First-principles data

## hexagonal Gd$_2$NiAs$_2$ (P6$_3$/mmc, no. 194)
PBE+U results
conventional cell volume (Z = 2): 215.2 Å³

## orthorhombic Cs$_2$AgBi (Cmcm, no. 63)
r2SCAN+rVV10 results
conventional cell volume: 680.6 Å³
number of formula units Z: 4
volume per atom: 42.54 Å³

## monoclinic Ba$_2$AlIn$_3$Se$_4$Te$_4$ (Pm, no. 6)
r2SCAN+D3(BJ)-ATM results
conventional cell volume: 481.0 Å³
number of atoms in the cell: 14

## tetragonal HfTi$_2$C$_3$ (I4/mmm, no. 139)
PBEsol results
conventional cell volume: 129.0 Å³
number of atoms in the cell: 12

## HfGeS (P4/nmm)
HISS results
conventional cell volume (6 atoms): 102.9 Å³

## orthorhombic cesium cyanide (Pmmn, no. 59)
WC results
conventional cell volume (Z = 2): 182.9 Å³
volume per atom: 30.48 Å³

## monoclinic SnPbF$_2$Br$_2$ (Pm, no. 6)
r2SCAN+rVV10 results
conventional cell volume: 156.9 Å³
number of formula units Z: 1
volume per atom: 26.16 Å³

## monoclinic ordered Sc$_{0.5}$In$_{0.5}$N (C2/m, no. 12)
PET-OMAD-S (machine-learned potential) results
conventional cell volume (24 atoms): 284.6 Å³

## hexagonal VAu$_2$ (P6/mmm, no. 191)
OFR2 results
remark: not the ground state; doubtful
conventional cell volume: 47.71 Å³
number of atoms in the cell: 3

## orthorhombic Mn$_9$Ag$_2$CuO$_{16}$ (C222, no. 21)
PBE+U results
conventional cell volume (Z = 2): 661.9 Å³

## 4H-BaRuO3 (P63/mmc)
r²SCAN results
conventional cell volume: 273.0 Å³
number of atoms in the cell: 20

## trigonal RuMo$_4$Ni (P3m1, no. 156)
SOGGA results
conventional cell volume: 85.72 Å³
number of atoms in the cell: 6

## tetragonal Ag$_2$HgGeSe$_4$ (I$\bar{4}$2m, no. 121)
HSE12 results
conventional cell volume: 426.0 Å³
number of formula units Z: 2

## tetragonal TaCoNi$_2$Al$_4$ (P4/mmm, no. 123)
PBEsol results
conventional cell volume (8 atoms): 103.4 Å³

## trigonal Ga$_2$AlS$_4$ (P$\bar{3}$m1, no. 164)
r2SCAN+rVV10 results
conventional cell volume: 286.0 Å³
number of atoms in the cell: 14

## orthorhombic Ba$_3$SrBi$_2$S (Immm, no. 71)
r²SCAN results
conventional cell volume (14 atoms): 599.0 Å³

## monoclinic MgGa$_2$ (C2/c, no. 15)
r²SCAN results
conventional cell volume (Z = 4): 220.5 Å³

## cubic ScPdZnGa (F$\bar{4}$3m, no. 216)
r²SCAN results
conventional cell volume (16 atoms): 251.4 Å³

## tetragonal Cr$_2$Co$_5$NiS$_8$ (I$\bar{4}$m2, no. 119)
PET-OMat-S (machine-learned potential) results
conventional cell volume (Z = 2): 547.1 Å³
volume per atom: 17.10 Å³

## YMgPd5As2 (P4/mmm)
r²SCAN results
conventional cell volume (9 atoms): 152.3 Å³

## orthorhombic RuInPb (Imma, no. 74)
PET-OMAD-S (machine-learned potential) results
conventional cell volume: 264.2 Å³
number of atoms in the cell: 12
volume per atom: 22.01 Å³

## orthorhombic ScCoNiO$_4$ (Pmc2$_1$, no. 26)
PBE+U results
conventional cell volume (Z = 4): 311.9 Å³

## monoclinic LuSbI$_6$ (C2, no. 5)
HSE06+D3 results
conventional cell volume (16 atoms): 702.8 Å³

## trigonal platinum dialuminide (P$\bar{3}$m1, no. 164)
r²SCAN results
conventional cell volume: 45.95 Å³
number of formula units Z: 1

## rhombohedral Mo$_2$Mn$_3$Co (R$\bar{3}$m, no. 166)
r²SCAN results
conventional cell volume (hexagonal axes, Z = 3): 232.2 Å³

## cubic Ag$_7$Pb (Fm$\bar{3}$m, no. 225)
GFN1-xTB (tight binding) results
conventional cell volume (Z = 4): 620.2 Å³

## tetragonal V$_5$NiSi$_2$ (P$\bar{4}$m2, no. 115)
PBEsol results
conventional cell volume: 97.76 Å³
number of atoms in the cell: 8

## RbAgCuBr4 (P42/mmc)
r²SCAN results
conventional cell volume (14 atoms): 489.5 Å³

## cubic cesium germanium bromide
rev-vdW-DF2 results
conventional cell volume (5 atoms): 171.9 Å³

## NaMn2F6 (P21/c)
r²SCAN results
conventional cell volume: 225.9 Å³
number of atoms in the cell: 18

## tetragonal indium monoxide (I4/mmm, no. 139)
r2SCAN+rVV10 results
conventional cell volume (Z = 4): 144.4 Å³

## monoclinic La$_2$GeI$_2$ (C2/m, no. 12)
vdW-DF-C09 results
conventional cell volume (10 atoms): 360.9 Å³
volume per atom: 36.09 Å³